DFT results

Ba2MgP2 [Ibam]; r2SCAN + spin-orbit coupling (remark: The undoped crystal's own electrons and holes change the coefficient by 10 μV/K or more up to 10¹⁸ per cm³ at 900 K, and the second set's often at heavier doping and lower temperature too. Those values hang on the gap, and on giving electrons and holes the same relaxation time. r2SCAN usually makes a gap too narrow. HSE06 gives these bands a gap of 1.27 eV); intrinsic S at 600 K: -152 μV K⁻¹; intrinsic S at 900 K: -150 μV K⁻¹
PdNiIn2 [Fm-3m]; MACE-MPA-0 (machine-learned potential); ΔH_f: -0.28 eV per atom
Ca8Zn2Al [Immm]; r2SCAN; unscreened Drude plasma frequency ħω_p: 2.86 eV; minimum unscreened plasma energy over polarizations: 1.76 eV; energy of the lowest plasmon mode: 10.16 eV; plasmonic figure of merit −ε′/ε″ at 633 nm: 1.0; solar-weighted absorptance of an optically thick sample: 37 %; fraction of daylight transmitted by a 10-nm-thick film: 47 %
Mg4Pt2Zn [R-3m]; r2SCAN; ΔH_f: -0.64 eV per atom